Computed values

compound & symmetry & theory & remark & total magnetic moment [μB/formula unit] \\
\hline
MnPtNi$_{2}$ & P2/m & PBE & another spin order may be lower & 5.15 \\
TaNbTiVO$_{8}$ & Cm & PBEsol & another spin order may be lower & 2.51 \\
Rb$_{2}$SrBeI$_{6}$ & C2/c & r2SCAN & - & 0.00 \\
MnVSn$_{2}$Se$_{8}$ & P-1 & BEEF-vdW & not the ground state; doubtful: it relaxed to a cell whose proportions differ from the given one's by over 8% & 3.69 \\